Simulation summary

| Compound | Symmetry | Case | Theory | Remark | Result | measured |
|---|---|---|---|---|---|---|
| Ta2BeB6 | P6/mmm | - | r2SCAN | - | density 9.35 g/cm³; cohesive energy 6.72 eV/atom; states at Fermi level 0.18 per eV per atom | - |
| trigonal Cs<sub>2</sub>Mn<sub>5</sub>O<sub>9</sub> | No. 164 | - | r2SCAN+U | - | density 5.02 g/cm³ | - |
| Tl2Ti4O9 | C2/m | - | r2SCAN | or more | electron mass in the heaviest direction 50 mₑ | - |
| orthorhombic SnICl | No. 31 | - | G0W0 with spin-orbit coupling | - | theoretical band gap 3.32 eV | - |
| zincblende zinc selenide | - | under biaxial strain of +2% in the (001) plane, other dimensions fixed | GW (G₀W₀@PBE) | - | theoretical smallest direct gap 2.134 eV | unstrained ZnSe (sphalerite, F-43m): band gap 2.58 eV (at Γ) |
| K3Sb | P63/mmc | - | GW (G₀W₀@PBE) | - | theoretical band gap 0.83 eV | band gap 1.1 eV (α) |
| orthorhombic SrCaPd | No. 62 | - | r2SCAN | - | share of sunlight that a flat surface absorbs 40 %; plasmonic quality −ε1/ε2 at 633 nm 0.92; reflectance at 633 nm 64 %; transmittance of daylight through a film 10 nm thick 48 % | - |
| delta-MgB<sub>2</sub>H<sub>8</sub> | - | - | PBEsol | - | energy of formation -0.20 eV per atom | - |